1. vysotskite (PdS) [#84]: vdW-DF3-opt2 unit-cell volume (Z = 8) 277.1 Å³
2. monoclinic W$_{3}$SnS$_{6}$Se$_{2}$ [#6]: PBE+D3(BJ) cell volume V (Z = 1) 232.6 Å³
3. Ba3SrSb4H4 [P1]: PET-OMat-S (machine-learned potential) cell volume V 343.0 Å³, number of formula units Z 1
4. Ag2ZnF5 [Cmcm]: r²SCAN+SOC volume of the conventional unit cell (Z = 4) 493.7 Å³
5. perovskite CaSnO$_{3}$: PBEsol conventional cell volume 247.0 Å³, number of formula units Z 4
6. monoclinic ZrTi$_{3}$Si$_{4}$ [#6]: PET-OMAD-S (machine-learned potential) volume of the unit cell 122.0 Å³, number of formula units Z 1
7. rhombohedral CdZn$_{4}$Se$_{4}$Te [#160]: PBEsol+U unit cell volume (hexagonal axes, 30 atoms) 724.6 Å³, volume per atom 24.15 Å³
8. tetragonal CdZnO$_{2}$ [#115]: revPBE+D3 volume of the conventional unit cell (4 atoms) 58.45 Å³, volume per atom 14.61 Å³
9. tetragonal Sc$_{2}$BSi$_{2}$ [#139]: PBEsol cell volume (10 atoms) 174.0 Å³, volume per atom 17.40 Å³
10. TiNiCu [I4mm]: WC volume of the conventional unit cell (Z = 2) 74.78 Å³
11. rhombohedral Sn$_{5}$S$_{2}$Se$_{3}$ [#166]: LDA conventional cell volume (hexagonal axes) 754.7 Å³, number of formula units Z 3
12. cubic GdNi$_{2}$O$_{4}$ [#227]: r²SCAN+U conventional cell volume 664.2 Å³, number of formula units Z 8